Computed values

We ran ab initio molecular dynamics (r2SCAN, at a learned potential's melting point) on Er4AgAl12 (Im-3m, cubic) and found that its enthalpy of fusion from ab initio molecular dynamics is 359 kJ/mol, its volume change on melting is 7.3 %, its volume of the solid at the calculated melting point from ab initio molecular dynamics is 20.10 A^3/atom, its melt density from ab initio molecular dynamics at the calculated melting temperature is 4.98 g/cm³ and its AIMD density of states at the Fermi level of the liquid at the calculated melting point is 0.48 per eV and atom. When Sr2Mg12Pb7 (P-3, trigonal) is calculated with ab initio molecular dynamics (r2SCAN, at a learned potential's melting point), the enthalpy of fusion from ab initio molecular dynamics is 363 kJ/mol, the volume change on melting is 6.8 %, the volume of the solid at the calculated melting point from ab initio molecular dynamics is 28.48 A^3/atom, the melt density from ab initio molecular dynamics at the calculated melting temperature is 4.98 g/cm³ and the AIMD density of states at the Fermi level of the liquid at the calculated melting point is 0.43 per eV and atom. When Ca4Rh7Bi6 (Im-3m, cubic) is calculated with ab initio molecular dynamics (r2SCAN, at a learned potential's melting point), the enthalpy of fusion from ab initio molecular dynamics is 420 kJ/mol, the volume change on melting is 12.9 %, the volume of the solid at the calculated melting point from ab initio molecular dynamics is 22.35 A^3/atom, the melt density from ab initio molecular dynamics at the calculated melting temperature is 8.26 g/cm³ and the AIMD density of states at the Fermi level of the liquid at the calculated melting point is 0.71 per eV and atom. We ran ab initio molecular dynamics (r2SCAN, at a learned potential's melting point) on La3Si5 (P-62c, hexagonal) and found that its enthalpy of fusion from ab initio molecular dynamics is 238.4 kJ/mol, its volume change on melting is 6.3 %, its volume of the solid at the calculated melting point from ab initio molecular dynamics is 25.57 A^3/atom, its melt density from ab initio molecular dynamics at the calculated melting temperature is 4.26 g/cm³, its average atomic diffusion coefficient in the melt at the calculated melting point (AIMD) is 3.8 10⁻⁵ cm²/s and its AIMD density of states at the Fermi level of the liquid at the calculated melting point is 0.59 per eV and atom. We ran ab initio molecular dynamics (r2SCAN, at a learned potential's melting point) on PrRhGe3 (I4mm, tetragonal) and found that its enthalpy of fusion from ab initio molecular dynamics is 152.0 kJ/mol, its volume change on melting is 8.7 %, its volume of the solid at the calculated melting point from ab initio molecular dynamics is 20.64 A^3/atom, its melt density from ab initio molecular dynamics at the calculated melting temperature is 6.83 g/cm³, its average atomic diffusion coefficient in the melt at the calculated melting point (AIMD) is 2.0 10⁻⁵ cm²/s and its AIMD density of states at the Fermi level of the liquid at the calculated melting point is 0.52 per eV and atom. We ran ab initio molecular dynamics (r2SCAN, at a learned potential's melting point) on Y2Ge3 (Immm, orthorhombic) and found that its enthalpy of fusion from ab initio molecular dynamics is 105.0 kJ/mol, its volume change on melting is 6.4 %, its volume of the solid at the calculated melting point from ab initio molecular dynamics is 24.04 A^3/atom, its melt density from ab initio molecular dynamics at the calculated melting temperature is 5.14 g/cm³, its average atomic diffusion coefficient in the melt at the calculated melting point (AIMD) is 1.9 10⁻⁵ cm²/s and its AIMD density of states at the Fermi level of the liquid at the calculated melting point is 0.51 per eV and atom. We ran ab initio molecular dynamics (r2SCAN, at a learned potential's melting point) on CaCuP (P6_3/mmc, hexagonal) (temperature: melting, phases: both) and found that its enthalpy of fusion from ab initio molecular dynamics is 96.3 kJ/mol, its ΔV_fus/V_solid (AIMD) is 15.6 %, its melt density from ab initio molecular dynamics at the calculated melting temperature is 3.17 g/cm³, its average atomic diffusion coefficient in the melt at the calculated melting point (AIMD) is 3.5 10⁻⁵ cm²/s, its AIMD density of states at the Fermi level of the liquid at the calculated melting point is 0.21 per eV and atom and its volume of the solid at the calculated melting point from ab initio molecular dynamics is 20.30 A^3/atom. When Sc2Rh3Ga9 (C2/c, monoclinic) is calculated with ab initio molecular dynamics (r2SCAN, at a learned potential's melting point), the enthalpy of fusion from ab initio molecular dynamics is 321 kJ/mol, the volume change on melting is 9.3 %, the volume of the solid at the calculated melting point from ab initio molecular dynamics is 16.59 A^3/atom, the melt density from ab initio molecular dynamics at the calculated melting temperature is 6.71 g/cm³, the average atomic diffusion coefficient in the melt at the calculated melting point (AIMD) is 1.7 10⁻⁵ cm²/s and the AIMD density of states at the Fermi level of the liquid at the calculated melting point is 0.44 per eV and atom. We ran ab initio molecular dynamics (r2SCAN, at a learned potential's melting point) on ScRh4In3 (I4/mmm, tetragonal) and found that its enthalpy of fusion from ab initio molecular dynamics is 282.4 kJ/mol, its volume change on melting is 12.3 %, its volume of the solid at the calculated melting point from ab initio molecular dynamics is 17.58 A^3/atom, its melt density from ab initio molecular dynamics at the calculated melting temperature is 8.42 g/cm³, its average atomic diffusion coefficient in the melt at the calculated melting point (AIMD) is 2.2 10⁻⁵ cm²/s and its AIMD density of states at the Fermi level of the liquid at the calculated melting point is 0.68 per eV and atom. We ran ab initio molecular dynamics (r2SCAN, at a learned potential's melting point) on LiTl (Pm-3m, cubic) and found that its enthalpy of fusion from ab initio molecular dynamics is 18.4 kJ/mol, its volume change on melting is 9.3 %, its volume of the solid at the calculated melting point from ab initio molecular dynamics is 22.52 A^3/atom, its melt density from ab initio molecular dynamics at the calculated melting temperature is 7.13 g/cm³ and its AIMD density of states at the Fermi level of the liquid at the calculated melting point is 0.39 per eV and atom. When Sr2Mg12Sn7 (I4/mmm) (temperature: melting, phases: both) is calculated with ab initio molecular dynamics (r2SCAN, at a learned potential's melting point), the enthalpy of fusion from ab initio molecular dynamics is 479 kJ/mol, the volume change on melting is 2.2 %, the melt density from ab initio molecular dynamics at the calculated melting temperature is 3.48 g/cm³, the average atomic diffusion coefficient in the melt at the calculated melting point (AIMD) is 3.0 10⁻⁵ cm²/s, the AIMD density of states at the Fermi level of the liquid at the calculated melting point is 0.39 per eV and atom and the volume of the solid at the calculated melting point from ab initio molecular dynamics is 28.86 A^3/atom. We ran ab initio molecular dynamics (r2SCAN, at a learned potential's melting point) on Sc3Ni4Si4 (Immm, orthorhombic) and found that its enthalpy of fusion from ab initio molecular dynamics is 340 kJ/mol, its volume change on melting is 6.6 %, its volume of the solid at the calculated melting point from ab initio molecular dynamics is 15.13 A^3/atom, its melt density from ab initio molecular dynamics at the calculated melting temperature is 4.51 g/cm³, its average atomic diffusion coefficient in the melt at the calculated melting point (AIMD) is 2.1 10⁻⁵ cm²/s and its AIMD density of states at the Fermi level of the liquid at the calculated melting point is 0.57 per eV and atom. We ran ab initio molecular dynamics (r2SCAN, at a learned potential's melting point) on Mn5Si3-type Zr5Si3 (temperature: melting, phases: both) and found that its enthalpy of fusion from ab initio molecular dynamics is 336.0 kJ/mol, its volume change on melting is 5.3 %, its melt density from ab initio molecular dynamics at the calculated melting temperature is 5.07 g/cm³, its average atomic diffusion coefficient in the melt at the calculated melting point (AIMD) is 3.7 10⁻⁵ cm²/s, its AIMD density of states at the Fermi level of the liquid at the calculated melting point is 0.88 per eV and atom and its volume of the solid at the calculated melting point from ab initio molecular dynamics is 21.03 A^3/atom. When Ca3NiGe3 (C2/m, monoclinic) is calculated with ab initio molecular dynamics (r2SCAN, at a learned potential's melting point), the enthalpy of fusion from ab initio molecular dynamics is 144.2 kJ/mol, the volume change on melting is 10.1 %, the volume of the solid at the calculated melting point from ab initio molecular dynamics is 23.27 A^3/atom, the melt density from ab initio molecular dynamics at the calculated melting temperature is 3.67 g/cm³, the average atomic diffusion coefficient in the melt at the calculated melting point (AIMD) is 1.2 10⁻⁵ cm²/s and the AIMD density of states at the Fermi level of the liquid at the calculated melting point is 0.49 per eV and atom. When LaRhGe3 (I4mm, tetragonal) is calculated with ab initio molecular dynamics (r2SCAN, at a learned potential's melting point), the enthalpy of fusion from ab initio molecular dynamics is 165.5 kJ/mol, the volume change on melting is 10.3 %, the volume of the solid at the calculated melting point from ab initio molecular dynamics is 20.88 A^3/atom, the melt density from ab initio molecular dynamics at the calculated melting temperature is 6.63 g/cm³, the average atomic diffusion coefficient in the melt at the calculated melting point (AIMD) is 2.1 10⁻⁵ cm²/s and the AIMD density of states at the Fermi level of the liquid at the calculated melting point is 0.52 per eV and atom. When CaAl4 (I4/mmm, tetragonal) is calculated with ab initio molecular dynamics (r2SCAN, at a learned potential's melting point), the enthalpy of fusion from ab initio molecular dynamics is 81.0 kJ/mol, the volume change on melting is 2.6 %, the volume of the solid at the calculated melting point from ab initio molecular dynamics is 22.32 A^3/atom, the melt density from ab initio molecular dynamics at the calculated melting temperature is 2.15 g/cm³, the average atomic diffusion coefficient in the melt at the calculated melting point (AIMD) is 1.9 10⁻⁵ cm²/s and the AIMD density of states at the Fermi level of the liquid at the calculated melting point is 0.45 per eV and atom.